DFT results

N1 Sc1 Th3 in No. 221 / r2SCAN / shear modulus: 48 GPa / Young's modulus: 121 GPa
Ga3 Hf1 Pt4 Y2 in No. 115 / r2SCAN / nearest neighbours (Pt–Ga): 2.47 Å / nearest neighbours (Hf–Pt): 2.67 Å / nearest neighbours (Y–Ga): 3.12 Å
NaCl-type KH(100)/cubic MgSe(100) interface, fit 2 / r2SCAN+rVV10 with HSE06 band edges / valence offset (film less substrate): -0.00208 eV / conduction offset (film less substrate): 1.97 eV
F6 Ga1 Tl1 in No. 148, biaxial ε∥ = +1.5%, (0001) plane / r2SCAN (remark: doubtful) / hole mass (harmonic mean over directions): 2.842 m_e
cinnabar-type HgTe, substitutional indium on the mercury site, at the defect's most favorable μ limit / r2SCAN+rVV10 with HSE06 band edges (remark: further charges may be stable) / formation energy with Fermi level at valence band top (charge +1): -0.07 eV / formation energy with Fermi level at valence band top (charge -1): 1.78 eV
Cs2 Cu2 F7 K1 in No. 139 / r2SCAN+U / nearest neighbours (Cu–F): 1.89 Å / nearest neighbours (K–F): 2.83 Å / nearest neighbours (Cs–F): 2.98 Å
Nb4 Se6 Te2 Ti1 in No. 194, double counting: fixed, kelvin: 600 / PBEsol+DMFT at 600 K with a fixed double counting, paramagnetic / paramagnet's gap by DMFT: 0.0 eV / mass enhancement by DMFT: 1.60 / electronic heat capacity coefficient γ by DMFT, per formula unit: 14.9 mJ/(mol K²) / paramagnet's largest lasting local moment along one axis by DMFT: 0.60 μB / largest instantaneous local moment along one axis by DMFT: 1.71 μB
SrAg2SnS4 in I222, -0.8% uniaxial strain along [010] / N12-SX / calculated smallest direct gap: 1.870 eV